First-principles data

| formula | symmetry | functional | real permittivity ε′ at 633 nm | imaginary part of the dielectric function at 633 nm |
|---|---|---|---|---|
| lanthanum nickel zinc silicide La₂Ni₃ZnSi₄ | P4̄m2 | DFT (r2SCAN) | 1.7 | 14 |